Calculated properties

| Compound | Space group | Theory | Cell volume V [Å³] | Number of formula units Z |
|---|---|---|---|---|
| ZrPd9Au2 | P4/mmm, #123 | DFT-r2SCAN | 188.6 | 1 |